When the yttrium palladium silicide Y₆PdSi₂ (P6̄2m, no. 189) is calculated with r2SCAN meta-GGA, the resistivity times mean free path along worst axis is 67.0 ×10⁻¹⁶ Ω m² and the spin polarisation of current is 25 %.
We ran r2SCAN+rVV10 with HSE06 band edges on an In antisite on the Zn site in ZnInAsTe (R3m, no. 160) (in the growth that favours it most) and found that its formation energy with Fermi level at valence band top (charge +1) is -0.57 eV and its formation energy with Fermi level at valence band top (charge 0) is 0.43 eV.
When the Pt-Pd compound PtPd₂ (Cmcm, no. 63) (-3% uniaxial strain along [001]) is calculated with PET-OMat-S (machine-learned potential), the lowest optical phonon at the zone centre (negative if imaginary) is 90.94 cm⁻¹.
We ran r2SCAN meta-GGA on the Ru-Ni-Cu compound RuNi₂Cu (P6̄m2, no. 187) (+0.5% biaxial strain in the (11-20) plane) and found that its lowest optical phonon at the zone centre (negative if imaginary) is 93.90 cm⁻¹.
We ran r2SCAN meta-GGA on the platinum gallium antimonide Pt₃Ga₂Sb (Cmcm, no. 63) and found that its electrons per atom (filled shells, Sb 5s) is 1.6, its band centre from the Fermi level (filled shells, Sb 5s) is -10.02 eV, its electrons per atom (filled shells, Sb 5p) is 3.1 and its band centre from the Fermi level (filled shells, Sb 5p) is -4.42 eV.
When the gallium bromide GaBr₃ (P2₁/c, no. 14) is calculated with r2SCAN+rVV10, the elastic constant (C44) is 9.8 GPa, the elastic constant (C55) is 7.6 GPa, the elastic constant (C66) is 7.5 GPa, the elastic constant (C15) is -0.9 GPa, the elastic constant (C25) is -0.7 GPa and the elastic constant (C35) is 2.2 GPa.
When cubic antiperovskite Ca₃SnO is calculated with r2SCAN meta-GGA, the energy of formation is -1.81 eV/atom.
When the zirconium nickel silicide ZrNi₅Si (P4/mmm, no. 123) is calculated with r2SCAN meta-GGA, the permittivity at 633 nm (ε1) is -1.5 and the permittivity at 633 nm (ε2) is 35.
When a random alloy of Ca0.5Bi1.5Ru2O7 (Fd-3m) is calculated with r2SCAN meta-GGA, the mixing energy is -35.4 meV/atom, the interaction parameter is -1.038 eV per shared site, the density is 7.87 g/cm³ and the volume above Vegard's law is 0.1 %.
We ran r2SCAN+U on the silver manganese iridium chloride AgMnIrCl₆ (P3̄1c, no. 163) and found that its field gradient Vzz (Cl) is 17.6 ×10²¹ V/m², its field gradient's asymmetry (Cl) is 0.75, its quadrupole coupling size (Cl) is 34.9 MHz and its highest NQR line (Cl) is 19.0 MHz.
We ran HSE06 hybrid DFT on migration of the N_O–V_O pair in tetragonal SnO (P4/nmm, no. 129) (singly positive) and found that its migration barrier (within the (0 0 1) plane) is 1.20 eV and its top of the highest hop in which the guest moves is 1.20 eV.
When Y2CoAl (P4/mmm) is calculated with r2SCAN meta-GGA, the field gradient Vzz (Al) is -1.12 ×10²¹ V/m², the field gradient's asymmetry (Al) is 0.00, the quadrupole coupling size (Al) is 3.98 MHz and the highest NQR line (Al) is 1.19 MHz.
We ran DFT (PBEsol) on the Mg-Sc-Al compound Mg₄Sc₅Al (P4/mmm, no. 123) and found that its energy of formation is -0.12 eV/atom.
When cubic HoTe (100)/trigonal Ho₂O₂Se (011̄1) is calculated with r2SCAN+rVV10 with HSE06 band edges (remark: this method failed a lab check: a barrier's change between two metals on one substrate; 4f levels left out), the electron barrier is 0.87 eV and the hole barrier is 2.09 eV.
We ran r2SCAN meta-GGA on KY2Ti2O5S2 (P4/mmm) and found that its site moments (Ti) is 0.35 μB.
When K3CuS2 (R-3c) (at 300 K) is calculated with r2SCAN+rVV10, the lattice thermal conductivity (a) is 1.7 W/(m K), the lattice thermal conductivity (b) is 1.7 W/(m K) and the lattice thermal conductivity (c) is 2.2 W/(m K).